## Cs2HfF6 (Fm-3m, #225)
r²SCAN results
volume of the conventional unit cell (Z = 4): 784.4 Å³
volume per atom: 21.79 Å³

## Be7B3O7N3 (Pmm2, #25)
GGA-PBE results
volume of the conventional unit cell: 133.0 Å³
number of formula units Z: 1

## Cd2Mg5Se7 (R3m, #160)
r²SCAN results
volume of the conventional unit cell (hexagonal axes): 1135 Å³
number of atoms in the cell: 42
volume per atom: 27.01 Å³

## NbWSi2C4 (P3m1, #156)
HSE results
volume of the conventional unit cell: 93.91 Å³
number of formula units Z: 1
volume per atom: 11.74 Å³

## rock-salt SnTe
LDA results
volume of the conventional unit cell: 244.0 Å³
number of atoms in the cell: 8
volume per atom: 30.50 Å³

## Sb2H8IBr (P4mm, #99)
vdW-DF3-opt2 results
volume of the conventional unit cell: 190.2 Å³
number of atoms in the cell: 12
volume per atom: 15.85 Å³

## K2HoYTe4 (P2/m, #10)
r²SCAN+rVV10 results
volume of the conventional unit cell (8 atoms): 277.8 Å³
volume per atom: 34.73 Å³

## TaMoCo2 (Cmmm, #65)
LDA results
volume of the conventional unit cell (8 atoms): 101.7 Å³

## HfTa2B6 (P6/mmm, #191)
r²SCAN results
volume of the conventional unit cell (9 atoms): 84.15 Å³

## V2Tl (I4/mmm, #139)
GGA-PBEsol results
volume of the conventional unit cell: 95.53 Å³
number of atoms in the cell: 6

## La3NOS2 (C2/m, #12)
r²SCAN results
volume of the conventional unit cell (Z = 4): 646.2 Å³

## AgCrF3 (C2/c, #15)
r²SCAN+U results
volume of the conventional unit cell: 268.6 Å³
number of atoms in the cell: 20

## K2CuVS4 (Fddd)
r²SCAN results
volume of the conventional unit cell: 1595 Å³
number of formula units Z: 8
volume per atom: 24.92 Å³

## Cs2K4I5Br (Amm2, #38)
GGA-PBEsol results
volume of the conventional unit cell (Z = 2): 1125 Å³

## Be2AsN3 (Imm2, #44)
r²SCAN results
volume of the conventional unit cell (Z = 2): 102.8 Å³

## Ru3Al2Si (Cmmm, #65)
GGA-PBEsol results
volume of the conventional unit cell: 154.4 Å³
number of formula units Z: 2

## ScAlSb2O6 (R3, #146)
HSE06+D3 results
volume of the conventional unit cell (hexagonal axes): 429.9 Å³
number of atoms in the cell: 30

## thortveitite-type Sc2Si2O7
LDA results
volume of the conventional unit cell: 244.7 Å³
number of formula units Z: 2

## K2RuZnC6N6 (Fm-3m)
HSE results
volume of the conventional unit cell (Z = 4): 1194 Å³

## SrBi2O6 (P-31m)
HSE results
volume of the conventional unit cell: 143.4 Å³
number of atoms in the cell: 9
volume per atom: 15.93 Å³

## YSnVS5 (P4/nmm, #129)
r²SCAN+rVV10 results
volume of the conventional unit cell: 341.9 Å³
number of atoms in the cell: 16

## TaTi3Si8 (Pmm2)
RPBE results
volume of the conventional unit cell (Z = 1): 177.2 Å³
volume per atom: 14.77 Å³

## BaLa2MnO6 (Cmc21, #36)
r²SCAN+U results
volume of the conventional unit cell (40 atoms): 624.0 Å³

## Cs2Ag2TiS4 (P42/mcm)
AM05 results
volume of the conventional unit cell: 493.7 Å³
number of atoms in the cell: 18